First-principles data

Q: What does r2SCAN+rVV10 with HSE06 band edges give for substitutional sulfur on the chlorine site (SCl) in alpha-beryllium chloride (in the growth environment that most promotes this defect)?
A: The formation energy with Fermi level in mid gap is 1.13 eV.

Task: estimate the r2SCAN+SOC result for holes in NaClO3 (space group P213) (remark: The holes are so heavy that they may hop rather than move in bands, which the calculation assumes).
Answer: Seebeck coefficient at 900 K (doping 1e+18 per cm³) 853 μV/K, Seebeck coefficient at 900 K (doping 1e+19 per cm³) 654 μV/K, Seebeck coefficient at 900 K (doping 1e+20 per cm³) 456 μV/K and Seebeck coefficient at 900 K (doping 1e+21 per cm³) 255 μV/K